Simulation summary

Tl2WSe4 (space group Pnma)
functional: DFT (r2SCAN)
cell volume (Z = 4): 901.3 Å³
volume per atom: 32.19 Å³

Ba3 Ga4 Ge2 (space group C2/m)
functional: MACE-MPA-0 (machine-learned potential)
cell volume (18 atoms): 508.3 Å³

Ag2 Ba1 S4 Sn1 (space group I222)
functional: revPBE+D3
cell volume: 385.4 Å³
number of formula units Z: 2
volume per atom: 24.09 Å³

Cd4 Te5 Zn1 (space group I4̄)
functional: Stillinger-Weber (force field)
cell volume: 655.9 Å³
number of formula units Z: 2

Cr2 Hf1 Mg1 N4 (space group P2/m)
functional: DFT (r2SCAN)
cell volume (8 atoms): 78.80 Å³

Bi2Ti2O7 (space group Ima2)
functional: r2SCAN+U
cell volume: 572.9 Å³
number of atoms in the cell: 44

N4 Nb2 Ta1 V1 (space group R3m)
functional: PET-MAD-S 1.6 (machine-learned potential)
cell volume (hexagonal axes): 248.3 Å³
number of atoms in the cell: 24
volume per atom: 10.35 Å³

O1 Sn1 Sr1 Te1 (space group Pbcm)
functional: r2SCAN+rVV10
cell volume (16 atoms): 441.1 Å³

Au6 Ti1 (space group I4/mmm)
functional: DFT (r2SCAN)
cell volume (14 atoms): 261.8 Å³
volume per atom: 18.70 Å³

ordered Cs₀.₅K₀.₅F (space group P4/mmm)
functional: DFT (PBEsol)
cell volume (4 atoms): 92.89 Å³

As3 Ga6 P2 Sb1 (space group Cm)
functional: hybrid DFT (HSE06)
cell volume: 556.0 Å³
number of atoms in the cell: 24

As1 P1 Sc2 (space group R3̄m)
functional: MACE-MPA-0 (machine-learned potential)
cell volume (hexagonal axes): 236.2 Å³
number of formula units Z: 3

Br12 Co1 Sc7 (space group R3̄)
functional: r2SCAN+rVV10
cell volume (hexagonal axes): 1568 Å³
number of formula units Z: 3

InGeSiSb (space group Cc)
functional: DFT (r2SCAN)
cell volume (Z = 4): 440.6 Å³

Mo4AuGaN2 (space group P2/m)
functional: DFT (r2SCAN)
cell volume: 208.8 Å³
number of atoms in the cell: 16
volume per atom: 13.05 Å³

Cu1 F6 Ga1 Li2 (space group C2/m)
functional: DFT (r2SCAN)
cell volume (20 atoms): 228.0 Å³
volume per atom: 11.40 Å³

Ag1 Ga2 Sn1 (space group C2/c)
functional: DFT (r2SCAN)
cell volume: 332.6 Å³
number of formula units Z: 4
volume per atom: 20.79 Å³

Br2 P1 Sb1 Sr4 (space group P2/m)
functional: r2SCAN+rVV10
cell volume (Z = 1): 270.3 Å³

Sc3Zr2N4 (space group P-3m1)
functional: rev-vdW-DF2
cell volume: 117.7 Å³
number of atoms in the cell: 9

CsRbBiTlCl6 (space group F-43m)
functional: PET-MAD-S 1.6 (machine-learned potential)
cell volume: 1473 Å³
number of atoms in the cell: 40

wurtzite BeS
functional: r2SCAN+rVV10
cell volume: 57.44 Å³
number of atoms in the cell: 4

Ag1 Cr1 P2 Se6 (space group C2)
functional: r2SCAN+rVV10
cell volume: 466.6 Å³
number of atoms in the cell: 20

Co1 Ni1 (space group Pmma)
functional: DFT (r2SCAN)
cell volume: 42.52 Å³
number of formula units Z: 2
volume per atom: 10.63 Å³

Ba2 Sn1 (space group I4/mmm)
functional: DFT (r2SCAN)
remark: doubtful: it relaxed to a cell whose proportions differ from the given one's by over 8%
cell volume (6 atoms): 292.1 Å³